First-principles data

Crystal; Space group; Case; Functional; Result; experiment
Fr₂NaTlF₆; Fm-3m; -; LDA+SOC; calculated min. direct gap 3.041 eV; -
CuAsN₂; P1; -; PET-MAD-S 1.6 (machine-learned potential); bulk modulus 118 GPa; -
Pr₂RuZn₄; P4/nmm; -; r2SCAN, from the optical spectrum; plasma frequency of the Drude term 2.33 eV; -
La2Ga2Te; R-3m; -; r2SCAN+rVV10; "Im ε_inter at ħω = 3 eV 9.7; Im ε_inter at ħω = 5 eV 10"; -
(110)-oriented TaOsSb surface; F-43m; 13.1 Å film; HSEsol; calculated min. direct gap 0.575 eV; -
V₃Ir₇; C2/m; -; r²SCAN; "real dielectric function ε_1(633 nm) 1.5; imaginary dielectric function ε_2(633 nm) 46"; -
HfRh6Ge4; P-6m2; -; r²SCAN; "Im ε_inter at ħω = 3 eV 15; Im ε_inter at ħω = 5 eV 11"; -
Cs2ZrCl6; P-3m1; -; MS1; formation enthalpy -2.14 eV atom⁻¹; Cs2ZrCl6 (Fm-3m): formation enthalpy = -1992 kJ/mol (298 K)
Sc₃Rh₂In; P4/mmm; -; r²SCAN; volume per atom 18.6 Å^3/atom; -
KNdS₂ (10-14) (R-3m)/AlF₃ (11-20) (R-3c) stack; -; -; r2SCAN+rVV10; "ideal work of separation (W_sep) 0.74 J/m2; minimum atom–atom distance between film and substrate 2.34 Å; dipole potential step across the interface -2.60 eV"; -
strontium pyrovanadate; C2/m; -; r²SCAN; "centre wavenumber of the strongest Raman band 911 cm⁻¹; area % of the strongest Raman peak 37; differential Raman cross section per unit volume of the strongest line 260 ×10⁻⁹ per cm per sr; spectrally integrated Raman efficiency (all bands) 710 ×10⁻⁹ per cm per sr; average electronic contribution to the dielectric constant 3.28"; -
orthorhombic bismuth vanadate; -; hydrogen interstitial; r2SCAN with HSE06 band edges; "unpaired electron count at charge +1 0.00; unpaired electron count at charge 0 1"; -
(010)-oriented MgZn₂Te₃ surface; Cc; outermost layer ZnTe, subsurface ZnTe, from the bulk band edges; HSE06; surface ionization potential 5.94 eV; -
ScTiGe₄; Amm2; -; r²SCAN; "single-crystal elastic constant C44 71.9 GPa; single-crystal elastic constant C55 81.3 GPa; single-crystal elastic constant C66 95.7 GPa"; -
Sn3Se2I2; C2/m; -; r2SCAN+rVV10; electron effective mass 0.34 mₑ; -
VMo3S7Se; Cm; -1% uniaxial strain along [001]; rVV10; "DOS near E_F (about ±0.4 eV) 0.341 states/eV per atom; strain energy 1.041 meV/atom; uniaxial tensile stress (negative in compression) -1.799 GPa"; -